First-principles data

K2ZnGeCl6 (R3) was studied in PET-OMAD-S (machine-learned potential), where its unit cell volume (hexagonal axes) equals 919.0 Å³ and its number of formula units Z equals 3. BaMnO3 (P6_3mc) was studied in BLYP, where its unit cell volume equals 146.4 Å³ and its number of atoms in the cell equals 10. BaAg2SiS4 (I222) was studied in r2SCAN+rVV10, where its unit cell volume (16 atoms) equals 362.4 Å³. Within r2SCAN+rVV10, Ag8Cu8Zn8Sn7IrSe32 (C2) is found to have a unit cell volume of 3072 Å³ and a number of atoms in the cell of 128. Within DFT-PBEsol, AgAl2S3I (Cm) is found to have a unit cell volume (Z = 2) of 332.3 Å³. Within r2SCAN+D4, PHF2 (P2_12_12_1) is found to have a unit cell volume (16 atoms) of 204.0 Å³. LiAs (P4/mmm) was studied in PET-OMAD-S (machine-learned potential), where its unit cell volume (Z = 1) equals 31.37 Å³ and its volume per atom equals 15.68 Å³. Within DFT-PBEsol, BaTi3O6 (P4/mmm) is found to have a unit cell volume of 117.4 Å³, a number of formula units Z of 1 and a volume per atom of 11.74 Å³.